[r2SCAN] CeCrOS2 [C2/m]: main component V_zz of the EFG tensor at O = 3.13 ×10²¹ V/m², (V_xx − V_yy)/V_zz at the O site = 0.22, O quadrupolar coupling constant C_Q (absolute value) = 1.94 MHz, highest nuclear quadrupole resonance frequency of oxygen = 0.576 MHz
[r2SCAN] monoclinic Sr₄Ca₃Ag₂ [No. 12]: main component V_zz of the EFG tensor at Ag = 3.32 ×10²¹ V/m², (V_xx − V_yy)/V_zz at the Ag site = 0.39
[r2SCAN+rVV10] monoclinic C₆H₄N₁₀S₂Zn [No. 15]: main component V_zz of the EFG tensor at Zn = -4.52 ×10²¹ V/m², (V_xx − V_yy)/V_zz at the Zn site = 0.95, Zn quadrupolar coupling constant C_Q (absolute value) = 13.3 MHz, highest nuclear quadrupole resonance frequency of zinc = 3.56 MHz, main component V_zz of the EFG tensor at S = 20.0 ×10²¹ V/m², (V_xx − V_yy)/V_zz at the S site = 0.12
[r2SCAN] orthorhombic TiNiRhPd [No. 47]: main component V_zz of the EFG tensor at Ti = 0.78 ×10²¹ V/m², (V_xx − V_yy)/V_zz at the Ti site = 0.47, Ti quadrupolar coupling constant C_Q (absolute value) = 4.63 MHz, highest nuclear quadrupole resonance frequency of titanium = 0.970 MHz, main component V_zz of the EFG tensor at Ni = 1.59 ×10²¹ V/m², (V_xx − V_yy)/V_zz at the Ni site = 0.07
[r2SCAN] TlV2O4(IO3)3 [Ima2]: main component V_zz of the EFG tensor at Tl = 6.51 ×10²¹ V/m², (V_xx − V_yy)/V_zz at the Tl site = 0.38, main component V_zz of the EFG tensor at V = 6.84 ×10²¹ V/m², (V_xx − V_yy)/V_zz at the V site = 0.86, V quadrupolar coupling constant C_Q (absolute value) = 8.60 MHz, highest nuclear quadrupole resonance frequency of vanadium = 1.70 MHz
[r2SCAN] hexagonal Y₅MgIn₃ [No. 193]: main component V_zz of the EFG tensor at Mg = -0.65 ×10²¹ V/m², (V_xx − V_yy)/V_zz at the Mg site = 0.00, Mg quadrupolar coupling constant C_Q (absolute value) = 3.14 MHz, highest nuclear quadrupole resonance frequency of magnesium = 0.941 MHz, main component V_zz of the EFG tensor at In = -7.15 ×10²¹ V/m², (V_xx − V_yy)/V_zz at the In site = 0.41
[r2SCAN] Ac2SeF4 [R-3m]: main component V_zz of the EFG tensor at Ac = 15.9 ×10²¹ V/m², (V_xx − V_yy)/V_zz at the Ac site = 0.00, main component V_zz of the EFG tensor at Se = -1.62 ×10²¹ V/m², (V_xx − V_yy)/V_zz at the Se site = 0.00
[r2SCAN] monoclinic La₃Si₂O [No. 15]: main component V_zz of the EFG tensor at Si = 2.55 ×10²¹ V/m², (V_xx − V_yy)/V_zz at the Si site = 0.74, main component V_zz of the EFG tensor at O = 3.10 ×10²¹ V/m², (V_xx − V_yy)/V_zz at the O site = 0.33, O quadrupolar coupling constant C_Q (absolute value) = 1.92 MHz, highest nuclear quadrupole resonance frequency of oxygen = 0.564 MHz
[r2SCAN] YZrCu2Ga2 [P-6m2]: main component V_zz of the EFG tensor at Y = -6.76 ×10²¹ V/m², (V_xx − V_yy)/V_zz at the Y site = 0.00, main component V_zz of the EFG tensor at Zr = -1.86 ×10²¹ V/m², (V_xx − V_yy)/V_zz at the Zr site = 0.00, Zr quadrupolar coupling constant C_Q (absolute value) = 7.90 MHz, highest nuclear quadrupole resonance frequency of zirconium = 2.37 MHz
[r2SCAN] rhombohedral Sr₂Zn₁₅Al₂ [No. 166]: main component V_zz of the EFG tensor at Sr = 0.23 ×10²¹ V/m², (V_xx − V_yy)/V_zz at the Sr site = 0.00, Sr quadrupolar coupling constant C_Q (absolute value) = 1.72 MHz, highest nuclear quadrupole resonance frequency of strontium = 0.287 MHz, main component V_zz of the EFG tensor at Al = -1.96 ×10²¹ V/m², (V_xx − V_yy)/V_zz at the Al site = 0.00
[r2SCAN] tetragonal SrMg₂Ag₂ [No. 139]: main component V_zz of the EFG tensor at Sr = 2.16 ×10²¹ V/m², (V_xx − V_yy)/V_zz at the Sr site = 0.00, Sr quadrupolar coupling constant C_Q (absolute value) = 15.9 MHz, highest nuclear quadrupole resonance frequency of strontium = 2.66 MHz, main component V_zz of the EFG tensor at Mg = -0.07 ×10²¹ V/m², (V_xx − V_yy)/V_zz at the Mg site = 0.00
[r2SCAN] orthorhombic Gd₃Cu₄Ge₄ [No. 71]: main component V_zz of the EFG tensor at Cu = -1.79 ×10²¹ V/m², (V_xx − V_yy)/V_zz at the Cu site = 0.66, Cu quadrupolar coupling constant C_Q (absolute value) = 9.50 MHz, highest nuclear quadrupole resonance frequency of copper = 5.08 MHz
[r2SCAN] tetragonal Ti₂Co₂Pt₂ZnAl [No. 115]: main component V_zz of the EFG tensor at Co = 0.39 ×10²¹ V/m², Co quadrupolar coupling constant C_Q (absolute value) = 3.97 MHz, highest nuclear quadrupole resonance frequency of cobalt = 0.851 MHz, main component V_zz of the EFG tensor at Zn = 0.07 ×10²¹ V/m², (V_xx − V_yy)/V_zz at the Zn site = 0.00
[r2SCAN+rVV10] Sr2HgO2At2 [C2/m]: main component V_zz of the EFG tensor at Sr = -6.96 ×10²¹ V/m², (V_xx − V_yy)/V_zz at the Sr site = 0.92, Sr quadrupolar coupling constant C_Q (absolute value) = 51.3 MHz, highest nuclear quadrupole resonance frequency of strontium = 7.94 MHz, main component V_zz of the EFG tensor at O = 12.4 ×10²¹ V/m², (V_xx − V_yy)/V_zz at the O site = 0.02
[r2SCAN] monoclinic Na₂MnV₂Se₆ [No. 12]: main component V_zz of the EFG tensor at Na = -0.55 ×10²¹ V/m², (V_xx − V_yy)/V_zz at the Na site = 0.38, Na quadrupolar coupling constant C_Q (absolute value) = 1.38 MHz, highest nuclear quadrupole resonance frequency of sodium = 0.706 MHz, main component V_zz of the EFG tensor at Mn = 2.92 ×10²¹ V/m², (V_xx − V_yy)/V_zz at the Mn site = 0.62
[r2SCAN+rVV10] triclinic C₁₃H₁₄OS [No. 2]: main component V_zz of the EFG tensor at O = 15.2 ×10²¹ V/m², (V_xx − V_yy)/V_zz at the O site = 0.06, O quadrupolar coupling constant C_Q (absolute value) = 9.42 MHz, highest nuclear quadrupole resonance frequency of oxygen = 2.82 MHz, main component V_zz of the EFG tensor at S = -20.1 ×10²¹ V/m², (V_xx − V_yy)/V_zz at the S site = 0.68